DFT results

Crystal  Symmetry  Theory  Unit-cell volume [Å³]  Number of atoms in the cell
AlZnIrTi  F-43m, #216  r2SCANh  227.5  16